First-principles data

PET-MAD-S 1.6 (machine-learned potential) predicts that monoclinic Ag4C4N4TeS3 [Pm, #6] has a conventional cell volume of 347.2 Å³ and a number of atoms in the cell of 16.